| Compound | Space group | measured | Method | Formation energy [eV per atom] |
|---|---|---|---|---|
| H4TaV | I41/amd | - | DFT-r2SCAN | -0.20 |
| α-KNO3 | Pnma | formation enthalpy = -492.5 kJ/mol (298 K) | DFT-PBE | -1.00 |
| HgInTe2Br | Pmn21 | - | r2SCAN+rVV10 | -0.46 |
| dihafnium silicide | I4/mcm | formation enthalpy = -190 kJ/mol (298 K) | DFT-r2SCAN | -0.79 |
| aluminum orthoborate | P21/c | - | DFT-r2SCAN | -2.92 |
| lithium thiogallate | P-4m2 | - | DFT-r2SCAN | -1.18 |
| AgF7Sn | Cm | - | DFT-r2SCAN | -1.87 |
| Ca4F6O | P42/nmc | - | DFT-r2SCAN | -4.03 |